DFT results

[r2SCAN] ordered Sr₀.₅Ca₀.₅N₂ (P4/mmm): calculated Eg = 0.0 eV
[r2SCAN+U ΔSCF, scaled to measurement] LaOBr (P4/nmm): estimated position of the lowest-energy 4f–5d absorption of trivalent cerium = 3.40 eV
[r2SCAN] SnS₂O₆F₂(10-4) slab (P2₁/c): surface formation energy = 0.1 J m-2
[HSE06 + spin-orbit coupling] Pt₂PdMgO₆ (Cmmm), hole carriers: thermoelectric power (TEP) at 900 K with doping of 1e+18 per cubic centimetre = 746 uV/K, thermoelectric power (TEP) at 900 K with doping of 1e+19 per cubic centimetre = 548 uV/K, thermoelectric power (TEP) at 900 K with doping of 1e+20 per cubic centimetre = 349 uV/K, thermoelectric power (TEP) at 900 K with doping of 1e+21 per cubic centimetre = 148 uV/K